DFT results

Crystal & Space group & System & Method & Remark & Result \\
\hline
GeO2 & P42/mnm & Ta migration by the interstitial mechanism, rutile, charge +3 & HSE06 & - & migration barrier along [0 0 1] 2.96 eV \\
rhombohedral LAO & - & interstitial calcium diffusion, q=+2 & HSE06 & - & migration barrier along [1 2 $\bar{1}$] 1.22 eV \\
zinc-blende ZnSe & - & interstitial germanium diffusion, q=+2 & RPA+ on HSE06's orbitals & this method missed its lab check & 3D migration barrier 0.74 eV \\
zircon-type hafnium silicate & - & interstitial manganese diffusion, q=+3, unpaired electrons: 4 & HSE06 & - & migration barrier along [0 0 1] 0.76 eV \\
cadmium beryllium sulfide Cd$_3$BeS$_4$ & I$\bar{4}$2m & interstitial sulfur diffusion, path: the easiest & HSE06 on a learned potential's paths & - & activation barrier for hopping 0.44 eV \\
zinc-blende gallium phosphide & - & interstitial hydrogen diffusion, q=+1 & HSE06 & - & 3D migration barrier 0.80 eV \\
thallium dichromate (Tl$_2$Cr$_2$O$_7$) & P$\bar{1}$ & V$_\text{Tl}$ migration, ion charge: 1, path: the easiest & HSE06 on a learned potential's paths & - & activation barrier for hopping 0.48 eV \\
rock-salt calcium sulfide & - & V$_\text{Ca}$ migration, q=-2 & r2SCAN & not checked against measurements & hopping barrier ΔE$_m$ for the shortest site-to-site jump (4.03 Å) 1.90 eV \\
intermetallic CaAuAl & Pnma & interstitial aluminum diffusion, path: the easiest & r2SCAN on a learned potential's paths & - & activation barrier for hopping 0.77 eV \\
Si & - & H migration by the interstitial mechanism, diamond-cubic, charge +1 & RPA+ on HSE06's orbitals & - & 3D migration barrier 0.51 eV \\
bixbyite yttria & - & interstitial zinc diffusion, q=+2 & r2SCAN & this method missed its lab check & 3D migration barrier 0.72 eV \\
wurtzite beryllium oxide & - & diffusion of beryllium-site magnesium via beryllium vacancies, q=-2 & HSE06 & - & migration energy for two-dimensional diffusion in the (0 0 1) plane 1.75 eV; highest transition-state energy among solute hops 0.46 eV \\
zinc-blende gallium arsenide & - & diffusion of arsenic-site tellurium via arsenic vacancies, q=-2 & RPA+ on HSE06's orbitals & The program warned of gap_may_close; this method missed its lab check & 3D migration barrier 3.17 eV \\
wurtzite aluminum nitride & - & interstitial nickel diffusion, q=+2, unpaired electrons: 2 & HSE06 & - & migration energy for two-dimensional diffusion in the (0 0 1) plane 1.88 eV \\
zircon-type ZrSiO$_4$ & - & interstitial chlorine diffusion, q=+1 & RPA+ on r2SCAN's orbitals & this method missed its lab check & migration barrier along [0 0 1] 0.31 eV \\
wurtzite gallium nitride & - & interstitial boron diffusion, q=+1 & r2SCAN & this method missed its lab check & barrier height for (0 0 1) in-plane migration 1.42 eV \\
C & - & As migration by the interstitial mechanism, diamond-cubic, charge +1, unpaired electrons: 2 & RPA+ on r2SCAN's orbitals & If the spin changes on the way, to 0 unpaired electrons, the barrier in r2SCAN could be as low as 7.98 eV; If the spin changes on the way, to 0 unpaired electrons, the barrier in HSE06 could be as low as 7.86 eV; The program warned of lost_moment & 3D migration barrier 8.19 eV \\
ordered ferroelectric HZO & - & interstitial carbon diffusion, q=+4 & HSE06 & this method missed its lab check & migration barrier along [1 0 0] 0.97 eV \\
orthorhombic barium orthosilicate & Pnma & V$_\text{Ba}$ migration, ion charge: 2, path: the easiest & HSE06 on a learned potential's paths & - & activation barrier for hopping 1.55 eV \\
zinc-blende boron nitride & - & interstitial hydrogen diffusion, q=-1 & HSE06 & this method missed its lab check & 3D migration barrier 1.37 eV \\
SnO2 & - & N migration by the interstitial mechanism, rutile, charge +1, unpaired electrons: 2 & RPA+ on HSE06's orbitals & If the spin changes on the way, to 0 unpaired electrons, the barrier in r2SCAN could be as low as 1.06 eV; If the spin changes on the way, to 0 unpaired electrons, the barrier in HSE06 could be as low as 1.03 eV; this method missed its lab check & migration barrier along [1 $\bar{1}$ 0] 1.32 eV \\
InGaAs2 & - & Ca migration by the interstitial mechanism, ordered zinc-blende, charge +2 & r2SCAN & - & barrier height for (0 0 1) in-plane migration 1.24 eV \\
orthorhombic nickel monosilicide & - & diffusion of nickel-site chromium via nickel vacancies & r2SCAN & - & migration barrier along [0 1 0] 2.40 eV; highest transition-state energy among solute hops 1.79 eV; upper bound for the barrier height of long-range 3-D migration 2.51 eV \\